rhombohedral Ge1 Mg1 O6 Sc2 (R-3, rhombohedral) was studied in PET-OMat-S (machine-learned potential), where its volume of the conventional unit cell (hexagonal axes) equals 331.0 Å³ and its number of atoms in the cell equals 30. cubic Be4 Cu1 Pt1 (F-43m, cubic) was studied in r2SCAN, where its unit cell volume equals 225.4 Å³ and its number of atoms in the cell equals 24. trigonal Mo1 S5 Se1 Ti2 (P3m1, trigonal) was studied in r2SCAN+rVV10, where its conventional cell volume (9 atoms) equals 172.1 Å³. Within HSE06+D3, C5H13Cl3N2Mg (P21) is found to have a conventional cell volume of 531.4 Å³, a number of formula units Z of 2 and a volume per atom of 11.07 Å³. B2 HfCo (Pm-3m) was studied in r2SCAN, where its conventional cell volume equals 31.82 Å³, its number of atoms in the cell equals 2 and its volume per atom equals 15.91 Å³. Within r2SCAN, tetragonal Hg1 Tl2 (I4/mmm, tetragonal) is found to have a conventional cell volume (Z = 2) of 172.1 Å³. Within optB88-vdW, rhombohedral B1 In1 Sb2 (R3m, rhombohedral) is found to have a unit cell volume (hexagonal axes, Z = 3) of 330.5 Å³. Zr2VCo2Cu (C2/m) was studied in r2SCAN, where its unit cell volume equals 173.8 Å³, its number of atoms in the cell equals 12 and its volume per atom equals 14.48 Å³. Within r2SCAN+rVV10, tetragonal Li1 S4 V1 Zn1 (I-4, tetragonal) is found to have a cell volume V of 303.1 Å³ and a number of atoms in the cell of 14. Mg3CuO4 (Cm) was studied in PBEsol, where its cell volume (32 atoms) equals 350.4 Å³. Within r2SCAN+SOC, orthorhombic La1 Mo1 N3 (Pmc2_1, orthorhombic) is found to have a cell volume of 137.0 Å³ and a number of formula units Z of 2. Within r2SCAN, Sr3CuAu (C2/m) is found to have a unit-cell volume (20 atoms) of 675.0 Å³ and a volume per atom of 33.75 Å³.